With HSE06 hybrid DFT, we obtain for Hf3O4F4 in No. 65 a static εr of 12.9.

Calculations on the lutetium gold germanide LuAuGe in No. 186 ((0001)-plane biaxial strain: +4.5%) with DFT-LDA yield a calculated band gap Eg of 0.00 eV.

With DFT (PBEsol), we obtain for Ti2RuIr in Fm-3m a magnetic moment per atom of 0.00 Bohr magnetons per atom.

Calculations on AlBNP in No. 156 (under an applied pressure of 8 GPa) with PET-OMat-S+D3(BJ) (machine-learned potential) yield an orientation-averaged phonon thermal conductivity at room temperature of 216.7 W/(m K), a κL (⊥ c, 300 K) of 257.7 W/(m K), a lattice thermal conductivity parallel to c (300 K) of 134.7 W/(m K) and a κl,avg (300 K, no isotope scattering) of 221.8 W/(m K).